Task: estimate the r²SCAN result for β-O$_2$Pb in P4$_2$/mnm, #136.
Answer: Pb-projected mean phonon frequency 131 cm-1 and O-projected mean phonon frequency 379 cm-1